Crystal  Symmetry  System  Functional  Remark  Result
Bi6Ca5Sr  No. 10  -  r2SCAN+rVV10  -  reflectance (450 nm) 31 %; reflectance (550 nm) 47 %; reflectance (633 nm) 55 %; reflectance (650 nm) 55 %
Pd2AgSn  P4/mmm  -  WC  doubtful: it includes the strain energy of another functional's geometry  formation energy -0.3 eV per atom
CaU3Ti8O24  P-1  -  r2SCAN+U  -  electrons per atom (filled shells, U 6d) 1.4; band centre from the valence band top (filled shells, U 6d) -4.97 eV; electrons per atom (filled shells, U 5f) 2.6; band centre from the valence band top (filled shells, U 5f) -2.00 eV; electrons per atom (filled shells, Ti 3d) 1.9; band centre from the valence band top (filled shells, Ti 3d) -4.85 eV
substitutional Ge at the SiO2/Si(001) interface, Si site, graded interface model  -  1.69×10¹⁴ cm⁻²  DFT (r2SCAN)  an idealized interface; this method failed its lab check  segregation energy (from the interior of Si) -0.07 eV; potential step from the dopant (rise of SiO2's bands against Si's) -0.06 eV
WGeAs  No. 12  -  DFT (r2SCAN)  -  elastic constant (C44) 143 GPa; elastic constant (C55) 116 GPa; elastic constant (C66) 105 GPa; elastic constant (C15) 6.1 GPa; elastic constant (C25) 25.2 GPa; elastic constant (C35) -19.3 GPa
Cs3Pb2C3O9I  No. 12  -  r2SCAN shifted to the HSE06 gap  -  onset of direct absorption at 1 per μm 4.65 eV; calculated onset above band gap 0.27 eV; onset of direct absorption at 10 per μm 4.88 eV; direct absorption at 589 nm 0.00 per μm; efficiency of an ideal solar cell 0.5 μm thick by direct absorption 0.0 %
Ca4MgTe5  R-3m  (10-110) surface, ending in Ca4MgTe5 over Ca4MgTe5, from the bulk band edges  hybrid DFT (HSE06)  -  surface ionization energy 4.9 eV
NbTi2O5  No. 2  -  r2SCAN+U  the magnetic order is undecided  largest atomic moment 0.74 μB; magnetisation 0.13 T; lead of parallel spins over the best other order 0.0 meV per magnetic atom
ScAuSrTe3  No. 11  -  r2SCAN+rVV10  -  nearest neighbours (Au–Te) 2.75 Å; nearest neighbours (Sc–Te) 2.90 Å; nearest neighbours (Sr–Te) 3.32 Å
Ru2KRbS4  No. 5  -  r2SCAN+rVV10  -  field gradient Vzz (Rb) -1.76 ×10²¹ V/m²; field gradient's asymmetry (Rb) 0.53; quadrupole coupling size (Rb) 5.67 MHz; highest NQR line (Rb) 2.96 MHz; field gradient Vzz (K) -0.68 ×10²¹ V/m²; field gradient's asymmetry (K) 0.19
C8H9F8N4NiSb  No. 129  -  r2SCAN+rVV10  -  energy above hull 199 meV/atom; cohesive energy 4.61 eV/atom; density 2.68 g/cm³; formation energy with spin-orbit coupling -0.849 eV/atom
BeAl2Te4  I-4  -  DFT (r2SCAN)  -  static dielectric constant 9
Na5KO2S  No. 8  -  DFT (r2SCAN)  -  bulk modulus 27 GPa
Pt6Ti2HfMg3  No. 65  -  DFT (PBEsol)  -  density of states within about 0.4 eV of the Fermi level 0.545 states/eV per atom; spin polarisation near the Fermi level 4.70 %; largest spin moment on one atom 0.443 μB
SrGeS3  No. 12  -  hybrid DFT (HSE06)  -  electronic permittivity 4.90; refractive index 2.21; birefringence 0.183; reflectance below the gap 0.142; electronic polarisability 16.2 Å³ per formula unit
La6N3SeS2  No. 12  (001)-oriented surface, Se termination above La  DFT (r2SCAN)  -  work function 3.2 eV